r²SCAN run on La₂CF (R3m) finished: ⟨V_Bader⟩(La) = 23.3 Å³, ⟨V_Bader⟩(C) = 17.4 Å³, ⟨V_Bader⟩(F) = 15.6 Å³
r²SCAN run on SrRu₂Zn₂C (P4/mmm) finished: ⟨V_Bader⟩(Sr) = 17.6 Å³, ⟨V_Bader⟩(Ru) = 17.2 Å³, ⟨V_Bader⟩(Zn) = 16.7 Å³, ⟨V_Bader⟩(C) = 10.5 Å³
r²SCAN run on EuNpN₃ (Imma) finished: ⟨V_Bader⟩(Eu) = 16.8 Å³, ⟨V_Bader⟩(Np) = 14.2 Å³, ⟨V_Bader⟩(N) = 13.4 Å³
r²SCAN run on TaCo2Cu (P4/mmm) finished: ⟨V_Bader⟩(Ta) = 12.7 Å³, ⟨V_Bader⟩(Co) = 12.1 Å³, ⟨V_Bader⟩(Cu) = 11.6 Å³
r²SCAN run on Sm2Tc2O7 (Fd-3m) finished: ⟨V_Bader⟩(Sm) = 14.8 Å³, ⟨V_Bader⟩(Tc) = 11.0 Å³, ⟨V_Bader⟩(O) = 12.5 Å³
r²SCAN run on K2ThTeO6 (Fm-3m) finished: ⟨V_Bader⟩(K) = 17.7 Å³, ⟨V_Bader⟩(Th) = 17.6 Å³, ⟨V_Bader⟩(Te) = 8.4 Å³, ⟨V_Bader⟩(O) = 14.8 Å³
r²SCAN run on Hf₃PSe₃ (I4₁32) finished: ⟨V_Bader⟩(Hf) = 13.5 Å³, ⟨V_Bader⟩(P) = 22.4 Å³, ⟨V_Bader⟩(Se) = 28.6 Å³
r2SCAN+rVV10 run on La3Sb (Pm-3m) finished: ⟨V_Bader⟩(La) = 27.8 Å³, ⟨V_Bader⟩(Sb) = 39.6 Å³
r²SCAN run on ScZr₂Cu (I4/mmm) finished: ⟨V_Bader⟩(Sc) = 12.5 Å³, ⟨V_Bader⟩(Zr) = 23.4 Å³, ⟨V_Bader⟩(Cu) = 21.5 Å³
r²SCAN run on Ag₃Cl₂F (I4/mmm) finished: ⟨V_Bader⟩(Ag) = 19.0 Å³, ⟨V_Bader⟩(Cl) = 22.4 Å³, ⟨V_Bader⟩(F) = 13.6 Å³
r²SCAN run on TaNb₂AlB₈ (P6/mmm) finished: ⟨V_Bader⟩(Ta) = 11.2 Å³, ⟨V_Bader⟩(Nb) = 11.7 Å³, ⟨V_Bader⟩(Al) = 4.3 Å³, ⟨V_Bader⟩(B) = 8.7 Å³
r²SCAN run on Sr₆CaY₂Cu₆Ga₃O₂₁ (Cc) finished: ⟨V_Bader⟩(Sr) = 16.2 Å³, ⟨V_Bader⟩(Ca) = 10.9 Å³, ⟨V_Bader⟩(Y) = 11.8 Å³, ⟨V_Bader⟩(Cu) = 9.7 Å³, ⟨V_Bader⟩(Ga) = 9.7 Å³, ⟨V_Bader⟩(O) = 13.4 Å³
r²SCAN run on Sr₃C₃H₂ (Cmcm) finished: ⟨V_Bader⟩(Sr) = 20.1 Å³, ⟨V_Bader⟩(C) = 17.4 Å³, ⟨V_Bader⟩(H) = 17.2 Å³
r²SCAN run on CuScSnS₃ (P2₁/m) finished: ⟨V_Bader⟩(Cu) = 12.4 Å³, ⟨V_Bader⟩(Sc) = 10.2 Å³, ⟨V_Bader⟩(Sn) = 22.5 Å³, ⟨V_Bader⟩(S) = 25.1 Å³
r²SCAN run on MgAlF₅ (C2/c) finished: ⟨V_Bader⟩(Mg) = 4.7 Å³, ⟨V_Bader⟩(Al) = 3.0 Å³, ⟨V_Bader⟩(F) = 13.8 Å³
r²SCAN run on V₂Ru (C2/m) finished: ⟨V_Bader⟩(V) = 10.7 Å³, ⟨V_Bader⟩(Ru) = 18.3 Å³
r²SCAN run on Ag₄In₃ (I4/mmm) finished: ⟨V_Bader⟩(Ag) = 19.5 Å³, ⟨V_Bader⟩(In) = 20.7 Å³
r2SCAN+rVV10 run on 6H hexagonal perovskite RbMgCl₃ finished: ⟨V_Bader⟩(Rb) = 27.4 Å³, ⟨V_Bader⟩(Mg) = 5.4 Å³, ⟨V_Bader⟩(Cl) = 30.8 Å³
r2SCAN+rVV10 run on CsTlThBr6 (P-31c) finished: ⟨V_Bader⟩(Cs) = 41.6 Å³, ⟨V_Bader⟩(Tl) = 34.3 Å³, ⟨V_Bader⟩(Th) = 21.3 Å³, ⟨V_Bader⟩(Br) = 42.2 Å³
r²SCAN run on MnNi9Sn2 (P4/mmm) finished: ⟨V_Bader⟩(Mn) = 10.2 Å³, ⟨V_Bader⟩(Ni) = 11.8 Å³, ⟨V_Bader⟩(Sn) = 14.7 Å³
r²SCAN run on V₂Ni₆Pd (C2/m) finished: ⟨V_Bader⟩(V) = 9.2 Å³, ⟨V_Bader⟩(Ni) = 11.4 Å³, ⟨V_Bader⟩(Pd) = 15.2 Å³
r²SCAN run on CaAlH₅ (P2₁/c) finished: ⟨V_Bader⟩(Ca) = 13.1 Å³, ⟨V_Bader⟩(Al) = 4.5 Å³, ⟨V_Bader⟩(H) = 10.3 Å³
r²SCAN run on ScPd₂Si₃ (C2/m) finished: ⟨V_Bader⟩(Sc) = 11.7 Å³, ⟨V_Bader⟩(Pd) = 20.2 Å³, ⟨V_Bader⟩(Si) = 15.3 Å³
r2SCAN+U run on SrCa₇Mn₅Ti₃O₂₃ (P1) finished: ⟨V_Bader⟩(Sr) = 14.8 Å³, ⟨V_Bader⟩(Ca) = 11.4 Å³, ⟨V_Bader⟩(Mn) = 7.4 Å³, ⟨V_Bader⟩(Ti) = 7.0 Å³, ⟨V_Bader⟩(O) = 12.4 Å³